{"compound": "ErPt2Si2", "space_group": "I4/mmm", "system": "(101) surface", "method": "r2SCAN meta-GGA", "work function φ [eV]": 3.89}
{"compound": "GaS3Sc", "space_group": "P3m1, #156", "system": "two-dimensional crystal, 3 layers", "method": "GGA-PBE", "remark": "doubtful", "work function φ [eV]": 7.13}
{"compound": "BaLiN (10-11)", "space_group": "P63/mmc, #194", "method": "GGA-PBE", "work function φ [eV]": 1.98}
{"compound": "Cu2PrSi2 (1 1 2)", "space_group": "I4/mmm, #139", "method": "r2SCAN meta-GGA", "work function φ [eV]": 4.14}
{"compound": "Al2Pd2Zn (11-20)", "space_group": "P-3m1, #164", "method": "r2SCAN meta-GGA", "work function φ [eV]": 4.58}
{"compound": "S2Ti", "space_group": "P-3m1, #164", "system": "two-dimensional crystal, 3 layers", "method": "GGA-PBE", "work function φ [eV]": 5.87}
{"compound": "CaLaN4Ta2 (0 0 1)", "space_group": "P2/m, #10", "method": "GGA-PBE", "work function φ [eV]": 3.07}
{"compound": "AcPt2Si2", "space_group": "P4/nmm", "system": "(100) surface", "method": "r2SCAN meta-GGA", "work function φ [eV]": 3.78}
{"compound": "γ-Ga (0 0 1)", "method": "r2SCAN meta-GGA", "work function φ [eV]": 4.33, "measured": "Ga (phase not stated): work function 4.2 eV (polycrystal or average over low-index faces)"}
{"compound": "C3Nb2Ta (0 1 0)", "space_group": "Immm, #71", "system": "6.7 Å film", "method": "r2SCAN meta-GGA", "work function φ [eV]": 3.49}
{"compound": "Ni3Si", "space_group": "Pm-3m", "system": "(111) surface, no spin", "method": "GGA-PBE", "work function φ [eV]": 5.01}
{"compound": "WC-type NNb (11-20)", "system": "5.8 Å film", "method": "r2SCAN+rVV10", "work function φ [eV]": 4.17, "measured": "NNb (phase not stated): work function 3.92 eV"}